Computed values

HSE06 predicts that MgZn2Te3 [Cc] (temperature: 300) has a c-axis lattice thermal conductivity at room temperature from the Boltzmann transport equation with HSE06 of 12.46 W/mK.